Simulation summary

r2SCAN gives the (100) surface of Ba2Bi2O5 (P21/c) (against: water) a surface ionisation potential from a semi-local functional of 4.89 eV and an E_vac − E_CBM (semilocal DFT) of 2.57 eV.